DFT results

MgZrIrIn in F-43m was studied in HSE06, where its lowest optical phonon at the zone centre (negative if imaginary) equals 131.5 cm⁻¹. monoclinic EuNi<sub>2</sub>In<sub>2</sub> in C2/m, #12 was studied in HSE06, where its energy of formation equals -0.30 eV per atom. A native tungsten interstitial (W<sub>i</sub>) in 3R-WS<sub>2</sub> was studied in r²SCAN+rVV10 with HSE06 band edges (remark: further charges may be stable), where its zero phonon line (hole capture at charge 0) equals 0.89 eV, its relaxation energy (hole capture at charge 0) equals 0.14 eV, its mean phonon energy (hole capture at charge 0) equals 28 meV, its lower bound on the Huang Rhys factor (hole capture at charge 0) equals 5.1, its classical barrier to nonradiative capture (hole capture at charge 0) equals 0.97 eV and its emission peak if radiative (hole capture at charge 0) equals 0.74 eV. Within PBEsol+DMFT, tetragonal RhCo (110) in I4<sub>1</sub>/amd, #141 (10.2 Å thick layer) is found to have a calculated band gap of 0.00 eV. Within r²SCAN+rVV10 and r²SCAN, rhombohedral YInTeSe in R3m, #160 is found to have a strongest infrared line of 154 cm-1, a strongest infrared line's intensity of 670 km/mol, a total infrared intensity of 1329 km/mol and a highest polar longitudinal frequency of 211 cm-1. triclinic Sr<sub>5</sub>Ti<sub>5</sub>O<sub>13</sub> in P-1, #2 was studied in r²SCAN+U, where its bulk modulus equals 135 GPa. orthorhombic SrAgIn in Pnma, #62 was studied in r2SCAN, where its reflectance (450 nm) equals 62 %, its reflectance (550 nm) equals 64 %, its reflectance (633 nm) equals 61 % and its reflectance (650 nm) equals 60 %. tetragonal AgZn<sub>2</sub>AlS<sub>4</sub> in I-42m, #121 was studied in r2SCAN, where its largest Pockels coefficient equals 2.00 pm/V, its largest n3r equals 25.2 pm/V and its largest n3r over the permittivity along the field equals 3.04 pm/V.